Simulation summary

Compound & Space group & Case & Functional & Remark & Result & measured \\
\hline
Bi$_2$Sr$_4$O$_9$ & No. 14 & - & hybrid DFT (HSE06) & - & calculated electronic band gap 2.36 eV & - \\
InGaP (81.25% In)/In$_{0.875}$Ga$_{0.125}$As$_{0.375}$P$_{0.625}$ (substrate: InP(001)) & - & - & HSE06 + spin-orbit coupling & - & conduction band offset E$_c$(In$_{0.875}$Ga$_{0.125}$As$_{0.375}$P$_{0.625}$) − E$_c$(In$_{0.8125}$Ga$_{0.1875}$P) -0.249 eV; valence band offset E$_v$(In$_{0.8125}$Ga$_{0.1875}$P) − E$_v$(In$_{0.875}$Ga$_{0.125}$As$_{0.375}$P$_{0.625}$) -0.135 eV; calculated energy gap of In$_{0.8125}$Ga$_{0.1875}$P 1.368 eV; calculated energy gap of In$_{0.875}$Ga$_{0.125}$As$_{0.375}$P$_{0.625}$ 0.985 eV & - \\
TiYbSbO$_6$ & No. 149 & - & DFT (r2SCAN) & - & energy above the hull (EAH) 33 meV per atom; cohesive energy per atom 5.62 eV/atom; density 6.63 g/cc; ΔH$_f$ (incl. SOC) -2.711 eV/atom & - \\
Sn$_2$Al$_2$SrBa$_2$ & No. 71 & - & DFT (r2SCAN) & - & density of states at the Fermi level 0.31 per eV per atom & - \\
alpha-GeTe & No. 160 & +5.4% shear strain between [11-20] and [1-100] & HSEsol & - & calculated smallest valence-to-conduction band gap at the same k-point 1.031 eV & - \\
RbAsPo$_2$ & No. 166 & - & hybrid DFT (HSE06) & - & calculated electronic band gap 0.39 eV & - \\
gamma′-AlNi$_3$ & - & +2% uniaxial strain along [001] & DFT (r2SCAN) & - & net magnetization 0.22 μB/atom & unstrained AlNi3 (L12, Pm-3m): saturation moment per atom = 0.0575 μB \\
W2Co3Ni3 & R32 & - & DFT (r2SCAN) & - & electronic density of states N(E$_F$) with SO coupling 0.62 per eV per atom; cohesive energy E$_c$ including the spin-orbit interaction 5.22 eV/atom & - \\
CuLiK$_2$Cl$_6$ & No. 14 & - & r2SCAN+rVV10 & - & number of electrons in occupied 3p states per K atom 6.0; normalized first moment of the occupied K 3p projected density of states about the VBM -11.41 eV; number of electrons in occupied 3d states per Cu atom 9.3; normalized first moment of the occupied Cu 3d projected density of states about the VBM -2.71 eV; number of electrons in occupied 3p states per Cl atom 5.6; normalized first moment of the occupied Cl 3p projected density of states about the VBM -1.60 eV & - \\
ordered In$_{0.25}$Al$_{0.75}$BO$_3$ & No. 155 & - & r2SCAN shifted to the HSE06 gap & - & photon energy hν at the 1 per micron onset of direct absorption 5.47 eV; calculated absorption onset relative to the band gap 0.60 eV; photon energy hν at the 10 per micron onset of direct absorption 6.20 eV; absorption coefficient at 589 nm from direct transitions 0.00 per μm; maximum theoretical PV efficiency for a 0.5-micrometer-thick absorber (direct absorption only) 0.0 % & - \\
AuK$_5$O$_2$I$_2$ & No. 55 & - & r2SCAN+rVV10 & - & mean K Bader volume 20.5 Å^3; mean Au Bader volume 30.6 Å^3; mean O Bader volume 17.7 Å^3; mean I Bader volume 51.2 Å^3 & - \\
NiCr2PaO8 & I-4m2 & - & r2SCAN+U & - & Ni-site μ$_{spin}$ magnitude (incl. SOC) 1.75 μB; total spin magnetic moment with spin-orbit coupling 1.00 μB per formula unit & - \\
Na2PdH4 & I4/mmm & electrons & HSE06 + spin-orbit coupling & - & maximum PF/τ at 300 K 8.7 ×10¹⁰ W/(m K² s); maximum PF/τ at 600 K 25 ×10¹⁰ W/(m K² s); maximum PF/τ at 900 K 45 ×10¹⁰ W/(m K² s) & - \\
(201) NbLu$_{12}$Sb$_3$O$_{28}$ surface & No. 12 & - & DFT (r2SCAN) & - & γ$_{surf}$ 1.19 J m⁻² & - \\
Cu$_5$CdSi$_8$O$_{24}$H$_4$ & No. 1 & - & r2SCAN+U+rVV10 & - & E$_{exfol}$ 15.5 meV/Å² & - \\
TiV3C3 & R3m & - & PET-MAD-S 1.6 (machine-learned potential) & - & incompressibility 205 GPa & - \\
Sc$_2$MnSe$_4$ & No. 12 & - & DFT (r2SCAN) & - & formation energy -1.66 eV/atom & - \\
PtPO2F6 & Cmmm & - & rVV10 & - & formation energy -1.35 eV/atom & - \\
Ag$_{0.125}$Cu$_{0.875}$InSe$_2$ & No. 122 & random solid solution & r2SCAN+rVV10 & - & atomic volume 24.6 A^3/atom & - \\
SrHg(110) on top of Cu$_2$SnS$_3$(010) & - & - & r2SCAN+rVV10 & this method failed a lab check: work of separation & ideal work of separation 1.98 J m⁻² & - \\
ZnAg$_2$Sr$_4$ & No. 166 & - & DFT (r2SCAN) & - & unscreened plasma energy of the conduction electrons 3.20 eV; energy of the lowest-lying plasmon 7.24 eV; localised surface plasmon Q factor (−ε$_1$/ε$_2$) for 633 nm light 1.5; fraction of incident sunlight absorbed by an opaque specimen 35 %; visible transmittance T$_{vis}$ at a film thickness of 10 nm 62 %; bandwidth of hyperbolic dispersion 0.00 eV & - \\
film of cubic CdS(110) on ZnTe(110) & - & - & r2SCAN+rVV10 & this method missed its lab check & conduction band offset E$_c$(CdS) − E$_c$(ZnTe) -1.28 eV & - \\
clinopyroxene CoCaSi$_2$O$_6$ & - & - & r2SCAN+U & - & specific heat capacity at constant volume c$_V$ (T = 298 K) 0.671 J/g·K & - \\
4H-SiC & No. 186 & H-P pair (H$_{i}$–P$_{C}$) & hybrid DFT (HSE06) & - & pair binding energy (isolated defects minus complex) for (P$_{C}$-H$_{i}$)$^{••}$ formed from P$_{C}^{•}$ + H$_{i}^{•}$ -0.34 eV; pair binding energy (isolated defects minus complex) for (P$_{C}$-H$_{i}$)$^{×}$ formed from P$_{C}^{•}$ + H$_{i}$′ 0.93 eV & - \\